Nb3PdS6 (R-3)
functional: r2SCAN+D3(BJ)
unit cell volume (hexagonal axes, 30 atoms): 542.3 Å³

hexagonal SiSn (P6$_3$/mmc)
functional: PBE
unit cell volume: 91.68 Å³
number of formula units Z: 2
volume per atom: 22.92 Å³

Ag3SI (Pm-3m)
functional: r2SCAN+rVV10
unit cell volume (Z = 1): 119.2 Å³

wurtzstannite copper zinc silicon selenide
functional: MACE-MPA-0 (machine-learned potential)
unit cell volume: 350.2 Å³
number of formula units Z: 2

trigonal strontium magnesium telluride Sr$_2$MgTe$_3$ (P$\bar{3}$m1)
functional: WC
unit cell volume: 196.1 Å³
number of formula units Z: 1

monoclinic titanium tantalum vanadium silicide TiTaVSi$_6$ (P2)
functional: r²SCAN
unit cell volume (Z = 1): 123.1 Å³
volume per atom: 13.67 Å³

tetragonal In$_2$AsSb (P$\bar{4}$m2)
functional: LDA
unit cell volume: 121.3 Å³
number of formula units Z: 1
volume per atom: 30.34 Å³

tetragonal indium bismuthide (InBi) (P4/nmm)
functional: vdW-DF3-opt2
unit cell volume: 121.0 Å³
number of formula units Z: 2